Simulation summary

[r²SCAN+SOC] ZrP2S6 (P42/m), electrons: S (300 K, doping 1e+18 cm⁻³) = -472 uV/K, S (300 K, doping 1e+19 cm⁻³) = -277 uV/K, S (300 K, doping 1e+20 cm⁻³) = -111 uV/K, S (300 K, doping 1e+21 cm⁻³) = -48 uV/K
[HSE06+SOC] lithium peroxide (Li2O2) (Pnma), n-type conduction: S (300 K, doping 1e+18 cm⁻³) = -728 uV/K, S (300 K, doping 1e+19 cm⁻³) = -529 uV/K, S (300 K, doping 1e+20 cm⁻³) = -331 uV/K, S (300 K, doping 1e+21 cm⁻³) = -139 uV/K
[r²SCAN+SOC] BaYAgS3 (Cmcm), n-type conduction: S (300 K, doping 1e+18 cm⁻³) = -462 uV/K, S (300 K, doping 1e+19 cm⁻³) = -268 uV/K, S (300 K, doping 1e+20 cm⁻³) = -103 uV/K, S (300 K, doping 1e+21 cm⁻³) = -27 uV/K
[r²SCAN+SOC] D022 tantalum trialuminide, hole transport (remark: The undoped crystal's own electrons and holes change the coefficient by 10 μV/K or more up to 10²¹ per cm³ at 300 K, up to 10²¹ at 600 K and up to 10²¹ at 900 K, and the second set's often at heavier doping and lower temperature too. Those values, of which some even have their sign reversed, hang on the overlap, and on giving electrons and holes the same relaxation time. HSE06 gives these bands no gap): S (300 K, doping 1e+18 cm⁻³) = -13 uV/K, S (300 K, doping 1e+19 cm⁻³) = -13 uV/K, S (300 K, doping 1e+20 cm⁻³) = -8 uV/K, S (300 K, doping 1e+21 cm⁻³) = 37 uV/K
[HSE06+SOC] strontium zinc oxide (SrZnO2) (Pnma), hole transport: S (300 K, doping 1e+18 cm⁻³) = 687 uV/K, S (300 K, doping 1e+19 cm⁻³) = 489 uV/K, S (300 K, doping 1e+20 cm⁻³) = 293 uV/K, S (300 K, doping 1e+21 cm⁻³) = 106 uV/K
[r²SCAN+SOC] Ca2Bi2O2Se3 (C2/m), n-type conduction (remark: The undoped crystal's own electrons and holes change the coefficient by 10 μV/K or more up to 10¹⁹ per cm³ at 900 K, and the second set's often at heavier doping and lower temperature too. Those values hang on the gap, and on giving electrons and holes the same relaxation time. r2SCAN usually makes a gap too narrow. HSE06 gives these bands a gap of 0.97 eV): S (300 K, doping 1e+18 cm⁻³) = -541 uV/K, S (300 K, doping 1e+19 cm⁻³) = -349 uV/K, S (300 K, doping 1e+20 cm⁻³) = -184 uV/K, S (300 K, doping 1e+21 cm⁻³) = -62 uV/K
[HSE06+SOC] zirconium oxysulfide (ZrOS) (P213), n-type conduction: S (300 K, doping 1e+18 cm⁻³) = -647 uV/K, S (300 K, doping 1e+19 cm⁻³) = -449 uV/K, S (300 K, doping 1e+20 cm⁻³) = -259 uV/K, S (300 K, doping 1e+21 cm⁻³) = -95 uV/K
[HSE06+SOC] RbScS2 (R-3m), n-type conduction: S (300 K, doping 1e+18 cm⁻³) = -554 uV/K, S (300 K, doping 1e+19 cm⁻³) = -357 uV/K, S (300 K, doping 1e+20 cm⁻³) = -172 uV/K, S (300 K, doping 1e+21 cm⁻³) = -50 uV/K
[r²SCAN+SOC] Ba2Zr3O8 (C2/m), hole transport: S (300 K, doping 1e+18 cm⁻³) = 761 uV/K, S (300 K, doping 1e+19 cm⁻³) = 562 uV/K, S (300 K, doping 1e+20 cm⁻³) = 365 uV/K, S (300 K, doping 1e+21 cm⁻³) = 174 uV/K
[r²SCAN+SOC] Mg4TeSe2S (P-4m2), hole transport: S (300 K, doping 1e+18 cm⁻³) = 657 uV/K, S (300 K, doping 1e+19 cm⁻³) = 459 uV/K, S (300 K, doping 1e+20 cm⁻³) = 263 uV/K, S (300 K, doping 1e+21 cm⁻³) = 82 uV/K
[HSE06+SOC] Sr2LaTaO6 (P21/c), n-type conduction: S (300 K, doping 1e+18 cm⁻³) = -471 uV/K, S (300 K, doping 1e+19 cm⁻³) = -277 uV/K, S (300 K, doping 1e+20 cm⁻³) = -114 uV/K, S (300 K, doping 1e+21 cm⁻³) = -80 uV/K
[r²SCAN+SOC] Cu2MgSnTe4 (I-4), n-type conduction (remark: The undoped crystal's own electrons and holes change the coefficient by 10 μV/K or more up to 10¹⁹ per cm³ at 300 K, up to 10¹⁹ at 600 K and up to 10²⁰ at 900 K, and the second set's often at heavier doping and lower temperature too. Those values hang on the gap, and on giving electrons and holes the same relaxation time. r2SCAN usually makes a gap too narrow. HSE06 gives these bands a gap of 0.54 eV): S (300 K, doping 1e+18 cm⁻³) = -137 uV/K, S (300 K, doping 1e+19 cm⁻³) = -185 uV/K, S (300 K, doping 1e+20 cm⁻³) = -66 uV/K, S (300 K, doping 1e+21 cm⁻³) = -33 uV/K
[r²SCAN+SOC] BaPd2P2 (P4/mmm), hole transport (remark: The undoped crystal's own electrons and holes change the coefficient by 10 μV/K or more up to 10²¹ per cm³ at 300 K, up to 10²¹ at 600 K and up to 10²¹ at 900 K, and the second set's often at heavier doping and lower temperature too. Those values, of which some even have their sign reversed, hang on the overlap, and on giving electrons and holes the same relaxation time. r2SCAN can close a real gap): S (300 K, doping 1e+18 cm⁻³) = -1 uV/K, S (300 K, doping 1e+19 cm⁻³) = -1 uV/K, S (300 K, doping 1e+20 cm⁻³) = -1 uV/K, S (300 K, doping 1e+21 cm⁻³) = -5 uV/K
[r²SCAN+SOC] indium niobate (InNbO4) (Pnc2), hole transport: S (300 K, doping 1e+18 cm⁻³) = 686 uV/K, S (300 K, doping 1e+19 cm⁻³) = 487 uV/K, S (300 K, doping 1e+20 cm⁻³) = 291 uV/K, S (300 K, doping 1e+21 cm⁻³) = 112 uV/K
[HSE06+SOC] potassium hexahydroxostannate (K2Sn(OH)6) (R-3), hole transport (remark: The holes are so heavy that they may hop rather than move in bands, which the calculation assumes): S (300 K, doping 1e+18 cm⁻³) = 779 uV/K, S (300 K, doping 1e+19 cm⁻³) = 581 uV/K, S (300 K, doping 1e+20 cm⁻³) = 383 uV/K, S (300 K, doping 1e+21 cm⁻³) = 191 uV/K
[r²SCAN+SOC] KTiPSe5 (C2/m), holes (remark: The undoped crystal's own electrons and holes change the coefficient by 10 μV/K or more up to 10¹⁹ per cm³ at 900 K, and the second set's often at heavier doping and lower temperature too. Those values hang on the gap, and on giving electrons and holes the same relaxation time. r2SCAN usually makes a gap too narrow. HSE06 gives these bands a gap of 1.63 eV): S (300 K, doping 1e+18 cm⁻³) = 626 uV/K, S (300 K, doping 1e+19 cm⁻³) = 428 uV/K, S (300 K, doping 1e+20 cm⁻³) = 235 uV/K, S (300 K, doping 1e+21 cm⁻³) = 68 uV/K